Calculated properties

GdAuTe2 (C2/m)
functional: HSE
calculated direct gap E_g^dir: 1.13 eV

YMnCo3B (No. 191)
functional: r2SCAN + SOC
m_L(Co) with spins along the c direction: 0.069 μ_B
Co orbital moment for magnetization along the a axis: 0.063 μ_B

Ag3Au7Sn2 (P2/m)
functional: r²SCAN
interband part of Im ε(ω) at a photon energy of 3 eV: 5.6
interband part of Im ε(ω) at a photon energy of 5 eV: 4.2

ordered In0.25Ga0.625Al0.125As (No. 156), using the In2Ga5AlP8 cell parameters
functional: GGA-PBEsol
calculated minimum vertical band gap: 0.201 eV